Computed values

r2SCAN meta-GGA gives Hf3InC (Pm-3m) a cell volume V (Z = 1) of 91.10 Å³. r2SCAN meta-GGA gives TlCuZn6Be6S14 (R3) a unit cell volume (hexagonal axes) of 1480 Å³ and a number of atoms in the cell of 84. r2SCAN meta-GGA predicts that Na2HgSnS4 (I-42m) has a conventional cell volume (Z = 2) of 430.7 Å³. r2SCAN meta-GGA gives SrPd2Pb2 (C2/m) a volume of the conventional unit cell of 256.6 Å³ and a number of formula units Z of 2. r2SCAN+U+rVV10 gives kieserite-type CoSO4·H2O a unit cell volume (Z = 4) of 346.7 Å³. DFT (PBEsol) predicts that Na2TaNbO6 (Imm2) has a conventional cell volume of 246.5 Å³, a number of atoms in the cell of 20 and a volume per atom of 12.33 Å³. revTPSS predicts that MgBePo2 (P-4m2) has a volume of the conventional unit cell (4 atoms) of 123.0 Å³. MACE-MPA-0 (machine-learned potential) predicts that Fe2Co3Ni (P3m1) has a volume of the unit cell (Z = 1) of 68.21 Å³ and a volume per atom of 11.37 Å³. BLYP predicts that CdSb-type ZnAs has a conventional cell volume (Z = 8) of 347.8 Å³. r2SCANh predicts that Mg4V3O7 (R-3) has a cell volume V (hexagonal axes, 84 atoms) of 798.0 Å³. HSE06 hybrid DFT gives CdSn2Se2Te (P3m1) a unit cell volume (6 atoms) of 166.0 Å³. r2SCAN+U gives YNiNpO6 (P-31c) a cell volume V of 236.0 Å³ and a number of formula units Z of 2. r2SCAN meta-GGA gives Nb2MnAl3 (P63/mmc) a unit cell volume of 186.5 Å³ and a number of formula units Z of 2. DFT (PBE) gives Pd (Fm-3m) a unit cell volume of 61.11 Å³ and a number of atoms in the cell of 4. r2SCAN meta-GGA predicts that Zn3Ga6AlGe3N13 (P63) has a unit-cell volume (Z = 2) of 589.2 Å³ and a volume per atom of 11.33 Å³. r2SCAN meta-GGA gives VS3 (P21/m) a unit cell volume of 148.3 Å³ and a number of atoms in the cell of 8. r2SCAN meta-GGA predicts that Ta2FeB2 (P4/mbm) has a volume of the unit cell of 112.6 Å³ and a number of formula units Z of 2. r2SCAN meta-GGA predicts that HfTa2Si6 (C222) has a unit cell volume (Z = 2) of 268.0 Å³. r2SCAN meta-GGA predicts that Y2RuRhAl (Imm2) has a unit cell volume (Z = 2) of 200.2 Å³. r2SCAN meta-GGA gives Ba21OSe6S8F12 (P-31m) a unit cell volume (48 atoms) of 1362 Å³. r2SCAN meta-GGA predicts that BaPtSn4 (Cmcm) has a unit cell volume (24 atoms) of 642.5 Å³. vdW-DF3-opt2 gives CuGePTe (R3m) a cell volume (hexagonal axes) of 281.2 Å³ and a number of formula units Z of 3. HSE06+D3 predicts that LiAlO2 (P41212) has a unit cell volume of 160.8 Å³ and a number of formula units Z of 4. BLYP predicts that β-GaS (P63/mmc) (remark: it relaxed far from the starting structure) has a unit cell volume (Z = 4) of 303.1 Å³ and a volume per atom of 37.89 Å³.